DFT results

When Ba2Mg3ZnSn4 in P-4m2 is calculated with r²SCAN, the unit cell volume is 283.2 Å³, the number of atoms in the cell is 10 and the volume per atom is 28.32 Å³.
We ran r2SCAN-L on Pb2ZrNbO6 in R3m and found that its unit cell volume (hexagonal axes) is 423.4 Å³ and its number of atoms in the cell is 30.
When ScVCoB6 in P2/m is calculated with r²SCAN, the unit cell volume (18 atoms) is 150.5 Å³.
When Ca5Al2Bi6 in Pbam is calculated with r2SCAN+rVV10, the unit cell volume is 795.3 Å³ and the number of atoms in the cell is 26.
When Pd3In7 in Im-3m is calculated with r²SCAN, the unit cell volume is 858.0 Å³, the number of formula units Z is 4 and the volume per atom is 21.45 Å³.
When LiNbF3 in P63/mmc is calculated with GGA-PBE, the unit cell volume (Z = 2) is 185.8 Å³.
When LiCdAs in P63mc is calculated with PET-OMAD-S (machine-learned potential), the unit cell volume is 120.2 Å³ and the number of formula units Z is 2.
We ran r²SCAN on Ba2CrHO3 in Immm and found that its unit cell volume (14 atoms) is 205.5 Å³ and its volume per atom is 14.68 Å³.
We ran GGA-PBEsol on GeSi5 in Imm2 and found that its unit cell volume (Z = 2) is 246.6 Å³.
We ran PBEsol+SOC on GeS in P213 and found that its unit cell volume (Z = 4) is 152.4 Å³.
We ran GGA-PBE on Ru2Co3Al5 in P-6m2 and found that its unit cell volume (Z = 1) is 137.4 Å³.
We ran PET-OMat-S (machine-learned potential) on Ta2WMoP4 in Amm2 and found that its unit cell volume (16 atoms) is 243.7 Å³.
When Zr3Si3N8 in R3 is calculated with r²SCAN, the unit cell volume (hexagonal axes) is 496.9 Å³ and the number of atoms in the cell is 42.
We ran PET-MAD-S 1.6 (machine-learned potential) on MgIn2ZnSn2 in Ibam and found that its unit cell volume (24 atoms) is 582.3 Å³.
When Al5GaAsP5 in R3 is calculated with r²SCAN, the unit cell volume (hexagonal axes, Z = 3) is 749.9 Å³.
When EuYAl2O6 in Pmc21 is calculated with GGA-PBE, the unit cell volume (20 atoms) is 211.6 Å³.
When RbLiMgS2 in I-4m2 is calculated with GGA-PBE, the unit cell volume (Z = 2) is 239.5 Å³.
We ran rigid-ion Morse (force field) on GeSiO4 in Pmmm and found that its unit cell volume is 106.6 Å³ and its number of formula units Z is 2.
When ordered Mg0.25Cd0.75S in R3m is calculated with vdW-DF-C09, the unit cell volume (hexagonal axes) is 589.5 Å³ and the number of atoms in the cell is 24.
When Ba4MnZn3Ge4 in I-42m is calculated with BEEF-vdW, the unit cell volume (Z = 2) is 657.1 Å³.
When MoReS2Te2 in P-6m2 is calculated with optB88-vdW, the unit cell volume (6 atoms) is 135.3 Å³ and the volume per atom is 22.55 Å³.
When Cs2SnCl3Br in I4mm is calculated with WC, the unit cell volume (Z = 2) is 516.7 Å³.
We ran HISS on Au8Zn2Ga in C2/m and found that its unit cell volume is 368.0 Å³ and its number of formula units Z is 2.
We ran r2SCAN+rVV10 on CuMg2AlTe4 in I-42m and found that its unit cell volume is 481.6 Å³ and its number of formula units Z is 2.